{"formula": "half-Heusler YNiBi", "sg": "F-43m", "xc": "r²SCAN", "shear modulus [GPa]": 54.6, "Young's modulus [GPa]": 136, "Poisson ratio": 0.24, "density [g/cm³]": 8.83, "hydrostatic bulk modulus [GPa]": 87.7, "universal anisotropy index": 0.22}
{"formula": "NaTa3N4", "sg": "P-3m1", "xc": "r²SCAN+rVV10", "shear modulus [GPa]": 123, "Young's modulus [GPa]": 309}